At the r²SCAN level, VCr (Imma, No. 74) shows a volume-specific absorption cross-section σ<sub>abs</sub>/V of a small sphere in H₂O (400–700 nm) of 7.3 μm²/μm³ and a volume-specific absorption cross-section σ<sub>abs</sub>/V of a small sphere in H₂O (700–1350 nm) of 5.8 μm²/μm³.